First-principles data

formula  space group  method  result
RbAm2Cl8  C2/m  r2SCAN+rVV10  unit-cell volume (22 atoms) 563.6 Å³; volume per atom 25.62 Å³
I2 O1 Th1  R3m, #160  rev-vdW-DF2  unit-cell volume (hexagonal axes) 344.3 Å³; number of formula units Z 3; volume per atom 28.70 Å³
Bi1 Pd14 Zn1  P4/mmm, #123  DFT-r2SCAN  unit-cell volume (16 atoms) 245.8 Å³
O6 Ru1 Sr1 Te1  P312, #149  MACE-MPA-0 (machine-learned potential)  unit-cell volume (9 atoms) 133.4 Å³
PdBiTe  P213  DFT-r2SCAN  unit-cell volume 304.2 Å³; number of formula units Z 4
Cd2 Mg1 Te4 Zn1  Cm, #8  MACE-MPA-0 (machine-learned potential)  unit-cell volume 551.2 Å³; number of formula units Z 2
C₁₅H₁₅N₃S  P1̄, #2  r2SCAN+rVV10  unit-cell volume (Z = 2) 640.6 Å³
LiAg2Mg4In2AlS10  C2  DFT-r2SCAN  unit-cell volume (40 atoms) 910.0 Å³